DFT results

crystal  space group  system  method  remark  result
SrZrO3  Pnma  interstitial O  r2SCAN with HSE06 band edges  -  zero phonon line (electron capture at charge -1) 2.72 eV; relaxation energy (electron capture at charge -1) 1.71 eV; mean phonon energy (electron capture at charge -1) 72 meV; lower bound on the Huang Rhys factor (electron capture at charge -1) 23.7; classical barrier to nonradiative capture (electron capture at charge -1) 0.15 eV; emission peak if radiative (electron capture at charge -1) 1.01 eV
Cd₂Sn₂AsP₃  C2  P-site O, site 2b at 0 0.75 0.5  r2SCAN+rVV10 with HSE06 band edges  further charges may be stable  zero phonon line (hole capture at charge -1) 0.67 eV; relaxation energy (hole capture at charge -1) 0.26 eV; mean phonon energy (hole capture at charge -1) 20 meV; classical barrier to nonradiative capture (hole capture at charge -1) 0.16 eV; emission peak if radiative (hole capture at charge -1) 0.41 eV; emission width at 300 K (hole capture at charge -1) 0.28 eV
HP2-SiS₂  P2₁/c  Si-site P, site 4e at 0.2 0.13 0.66  r2SCAN with HSE06 band edges  -  zero phonon line (hole capture at charge 0) 2.44 eV; relaxation energy (hole capture at charge 0) 1.04 eV; mean phonon energy (hole capture at charge 0) 35 meV; lower bound on the Huang Rhys factor (hole capture at charge 0) 29.8; classical barrier to nonradiative capture (hole capture at charge 0) 0.47 eV; emission peak if radiative (hole capture at charge 0) 1.40 eV
luzonite Ga₃AlAs₄  P-43m  As antisite on the Ga site  r2SCAN with HSE06 band edges  further charges may be stable  zero phonon line (hole capture at charge 0) 0.87 eV; relaxation energy (hole capture at charge 0) 0.10 eV; emission peak if radiative (hole capture at charge 0) 0.77 eV; emission width at 300 K (hole capture at charge 0) 0.17 eV
chalcopyrite MgSiP₂  -  Si antisite on the P site  r2SCAN with HSE06 band edges  -  zero phonon line (hole capture at charge -1) 1.24 eV; relaxation energy (hole capture at charge -1) 0.24 eV; mean phonon energy (hole capture at charge -1) 40 meV; lower bound on the Huang Rhys factor (hole capture at charge -1) 6.1; classical barrier to nonradiative capture (hole capture at charge -1) 1.02 eV; emission peak if radiative (hole capture at charge -1) 1.00 eV
AgAl3As2Te2  P-4m2  As vacancy  r2SCAN+rVV10 with HSE06 band edges  further charges may be stable  zero phonon line (electron capture at charge +1) 0.88 eV; relaxation energy (electron capture at charge +1) 0.43 eV; mean phonon energy (electron capture at charge +1) 11 meV; lower bound on the Huang Rhys factor (electron capture at charge +1) 40.3; classical barrier to nonradiative capture (electron capture at charge +1) 0.12 eV; emission peak if radiative (electron capture at charge +1) 0.45 eV
CuInGeSe₄  I-4  In-site Sn  r2SCAN+rVV10 with HSE06 band edges  -  zero phonon line (hole capture at charge 0) 1.28 eV; relaxation energy (hole capture at charge 0) 0.34 eV; mean phonon energy (hole capture at charge 0) 19 meV; lower bound on the Huang Rhys factor (hole capture at charge 0) 17.7; classical barrier to nonradiative capture (hole capture at charge 0) 0.65 eV; emission peak if radiative (hole capture at charge 0) 0.94 eV
Al4GeO8  C2/m  Cr on Al's site, site 4i at 0.46 0 0.29  r2SCAN with HSE06 band edges  -  zero phonon line (electron capture at charge +1) 3.14 eV; relaxation energy (electron capture at charge +1) 1.41 eV; mean phonon energy (electron capture at charge +1) 88 meV; lower bound on the Huang Rhys factor (electron capture at charge +1) 16.1; classical barrier to nonradiative capture (electron capture at charge +1) 0.53 eV; emission peak if radiative (electron capture at charge +1) 1.73 eV
Bi₄Se₃S₃  Pmc2₁  S antisite on the Bi site, site 2b at 0.5 0.21 0.65  r2SCAN+rVV10 with HSE06 band edges  further charges may be stable  zero phonon line (hole capture at charge -1) 0.93 eV; relaxation energy (hole capture at charge -1) 0.31 eV; mean phonon energy (hole capture at charge -1) 14 meV; lower bound on the Huang Rhys factor (hole capture at charge -1) 21.9; classical barrier to nonradiative capture (hole capture at charge -1) 0.31 eV; emission peak if radiative (hole capture at charge -1) 0.62 eV
Ca5SeS4  C2/m  Mn on Ca's site, site 4i at 0.4 0 0.6  r2SCAN with HSE06 band edges  -  zero phonon line (electron capture at charge +1) 2.64 eV
GaVO₄  C2/m  O-site F, site 4i at 0.37 0 0.3  r2SCAN with HSE06 band edges  further charges may be stable  zero phonon line (hole capture at charge 0) 2.92 eV; relaxation energy (hole capture at charge 0) 0.78 eV; mean phonon energy (hole capture at charge 0) 83 meV; lower bound on the Huang Rhys factor (hole capture at charge 0) 9.4; classical barrier to nonradiative capture (hole capture at charge 0) 1.47 eV; emission peak if radiative (hole capture at charge 0) 2.14 eV
ScSbTe₃  Pnma  Te self-interstitial  r2SCAN+rVV10 with HSE06 band edges  further charges may be stable  zero phonon line (hole capture at charge -2) 0.72 eV; relaxation energy (hole capture at charge -2) 0.11 eV; emission peak if radiative (hole capture at charge -2) 0.61 eV; emission width at 300 K (hole capture at charge -2) 0.18 eV
beta-Li3TaO4  C2/c  interstitial Ta  r2SCAN with HSE06 band edges  -  zero phonon line (hole capture at charge +3) 3.58 eV; relaxation energy (hole capture at charge +3) 1.12 eV; mean phonon energy (hole capture at charge +3) 68 meV; lower bound on the Huang Rhys factor (hole capture at charge +3) 16.4; emission peak if radiative (hole capture at charge +3) 2.46 eV
K₂HfH₆  P-62m  Hf vacancy  r2SCAN with HSE06 band edges  -  zero phonon line (hole capture at charge +1) 2.63 eV; relaxation energy (hole capture at charge +1) 1.76 eV
Ca2MgWO6  P21/c  Ca on Mg's site  r2SCAN with HSE06 band edges  further charges may be stable  zero phonon line (electron capture at charge +1) 3.77 eV; relaxation energy (electron capture at charge +1) 1.45 eV; mean phonon energy (electron capture at charge +1) 54 meV; lower bound on the Huang Rhys factor (electron capture at charge +1) 26.7; classical barrier to nonradiative capture (electron capture at charge +1) 0.92 eV; emission peak if radiative (electron capture at charge +1) 2.32 eV
CaZn₂As₂  P-3m1  As self-interstitial  r2SCAN with HSE06 band edges  -  zero phonon line (electron capture at charge 0) 1.02 eV; relaxation energy (electron capture at charge 0) 0.24 eV; mean phonon energy (electron capture at charge 0) 25 meV; lower bound on the Huang Rhys factor (electron capture at charge 0) 9.7; classical barrier to nonradiative capture (electron capture at charge 0) 0.63 eV; emission peak if radiative (electron capture at charge 0) 0.78 eV